Simulation summary

Task: estimate the r²SCAN with HSE06 band edges result for a magnesium-for-yttrium substitution in Y4Ga2O9 (P2_1/c, No. 14) (on the 4e position, fractional coordinates 0.27, 0.1, 0.8).
Answer: unpaired electrons (charge +2) 1, unpaired electrons (charge +1) 0.00, unpaired electrons (charge 0) 1 and unpaired electrons (charge -1) 0.00

Task: estimate the r²SCAN with HSE06 band edges result for a vacancy on the oxygen sublattice in SrLaMgTaO6 (Pc, No. 7) (Wyckoff position 2a (0.0, 0.48, 0.79)).
Answer: unpaired electrons (charge +2) 0.00, unpaired electrons (charge +1) 1, unpaired electrons (charge 0) 0.00 and unpaired electrons (charge -1) 1

Task: estimate the r²SCAN with HSE06 band edges result for a magnesium-for-aluminum substitution in CdAl4As4Se (R3m, No. 160) (Wyckoff position 3a (0, 0, 0.59)) (remark: further charges may be stable).
Answer: unpaired electrons (charge 0) 1 and unpaired electrons (charge -1) 0.00

Q: What does r²SCAN with HSE06 band edges give for a cobalt-for-zinc substitution in Sr3ZnPtO6 (R-3c, No. 167)?
A: The unpaired electrons (charge +2) is 1 and the unpaired electrons (charge 0) is 3.

Q: What does r²SCAN with HSE06 band edges give for F on O's site in BaAl4O7 (Pmn21) (site 4b at 0.13 0.73 0.83)?
A: The unpaired electrons (charge +1) is 0.00, the unpaired electrons (charge 0) is 1 and the unpaired electrons (charge -1) is 0.00.

Q: What does r²SCAN with HSE06 band edges give for an oxygen interstitial in orthorhombic perovskite strontium hafnate (Pnma, No. 62) (remark: further charges may be stable)?
A: The unpaired electrons (charge +2) is 0.00, the unpaired electrons (charge +1) is 1, the unpaired electrons (charge 0) is 0.00 and the unpaired electrons (charge -2) is 0.00.

Q: What does r²SCAN with HSE06 band edges give for a vacancy on the cadmium sublattice in Mg5CdO6 (C2/m, No. 12) (remark: further charges may be stable)?
A: The unpaired electrons (charge -1) is 1 and the unpaired electrons (charge -2) is 0.00.

Q: What does r²SCAN+rVV10 with HSE06 band edges give for a nitrogen-for-selenium substitution in Ag2GaAlSe4 (I-4, No. 82) (remark: further charges may be stable)?
A: The unpaired electrons (charge 0) is 1 and the unpaired electrons (charge -1) is 0.00.